Calculated properties

r²SCAN run on Ba₂PtAu₃In₄ (space group P4̄m2) finished: resistivity times mean free path along worst axis = 28.1 ×10⁻¹⁶ Ω m²
HSEsol+SOC run on CoPtPd₂Si₅ (space group P3m1), +1.5% strain applied along the [0001] axis finished: density of states within about 0.2 eV of the Fermi level = 0.268 states/eV per atom, energy relative to the unstrained cell = 1.579 meV/atom, uniaxial stress, positive in tension = 1.748 GPa
r²SCAN run on Sc2TiZn6 (space group P6/mmm) finished: site moments (Sc) = 0.06 μB, site moments (Ti) = 0.81 μB
r²SCAN run on Ba₂Au₄GaSn₃ (space group P4̄m2) finished: nearest neighbours (Au–Ga) = 2.75 Å, nearest neighbours (Au–Sn) = 2.75 Å, nearest neighbours (Ba–Sn) = 3.65 Å
r²SCAN run on Ag2RhF6 (space group P21/c) finished: density = 5.09 g/cm³
G0W0+BSE run on CdHfF₆ (space group R3̄), external pressure of 6 GPa finished: binding energy of the lowest direct exciton = 2.046 eV, energy of the lowest bright exciton = 7.926 eV, refractive index at 589 nm with excitons = 1.537
r²SCAN run on BaB₂Se₆ (space group Cmce) finished: net magnetic moment = 0.0 μB per atom
HSE06 with spin–orbit coupling run on In₄SiS₄ (space group Cc) finished: undoped Seebeck coefficient (600 K) = 132 μV/K, undoped Seebeck coefficient (900 K) = 80 μV/K
DFT-LDA run on CrCo2Ge (space group P4/mmm), +1.6% biaxial strain in the (110) plane finished: net magnetic moment = 1.0 μB per atom
r²SCAN run on Mg3ZrRh4 (space group P4/mmm) finished: unscreened plasma energy of free electrons = 5.10 eV, lowest plasmon = 14.70 eV, plasmonic quality −ε1/ε2 at 633 nm = 0.08, sunlight absorbed by an opaque piece = 40 %, daylight through a 10 nm film = 24 %, width of hyperbolic range = 0.00 eV
r2SCAN+rVV10 run on Sn4BiSb (space group Pmmm) finished: volume = 28 Å³ per atom
r²SCAN run on KTaSi₂O₇ (space group P4bm) finished: bulk modulus = 122 GPa
HSE run on Na₃PmCl₆ (space group R3) (remark: 4f levels left out) finished: calculated band gap = 6.5 eV
r²SCAN run on Sc4P3Te (space group R-3m) finished: shear modulus = 64 GPa, Young's modulus = 156 GPa
r²SCAN run on Ti₆AlGe (space group P6̄m2) finished: colour CIELAB (L*) = 80, colour CIELAB (a*) = -1, colour CIELAB (b*) = 4, colour CIELAB (C*) = 4
GGA-PBEsol run on AlHfPd₂ (space group P4/mmm) finished: elastic constant C13 = 148.5 GPa, elastic constant C33 = 253.9 GPa, elastic constant C44 = 88.77 GPa, Drude plasma energy (mean over directions) = 6.087 eV, Drude plasma energy (in the basal plane) = 6.593 eV, Drude plasma energy (along c) = 4.922 eV
r2SCAN+U shifted to the HSE06 gap run on RbVF₄ (space group Cmmm) finished: refractive index at 589 nm (along a) = 1.47, refractive index at 589 nm (along b) = 1.48, refractive index at 589 nm (along c) = 1.51
Boltzmann equation in the hybrid HSE06 run on Cd₂PI (space group P4₁2₁2) finished: mean width of the phonons, as a share of their frequency, at 300 K by the Boltzmann equation in HSE06 = 33.00 %
r2SCAN+rVV10 run on Pb₂RuCl₈ (space group C2/m) finished: band centre from the valence band top (filled shells, Cl 3p) = -2.57 eV
r²SCAN run on ordered SrAgAs₀.₅P₀.₅ (space group P6̄m2) finished: mean electron effective mass = 0.06 electron masses
r2SCAN+U run on Na₂MnP₅O₁₅ (space group P2₁/m) finished: log moment slope with log volume = 0.04, hydrostatic bulk modulus = 35.3 GPa
r2SCAN shifted to the HSE06 gap run on CaGa₂As₂ (space group P2/m) finished: calculated onset above band gap = 0.36 eV, onset of direct absorption at 10 per μm = 2.27 eV, direct absorption at 589 nm = 6.1 per μm, efficiency of an ideal solar cell 0.5 μm thick by direct absorption = 23.0 %
r²SCAN run on strontium metasilicate (space group Pna2₁) finished: highest phonon frequency = 1084 cm-1, highest longitudinal phonon frequency at gamma = 1084 cm-1, mean phonon frequency = 434 cm-1, Debye temperature of the mean phonon frequency = 832 K, widest phonon gap = 147 cm-1, zero point energy = 80.6 meV/atom
MACE-MPA-0 (machine-learned potential) run on Y₂TiAu₆ (space group P6/mmm) finished: bulk modulus = 98 GPa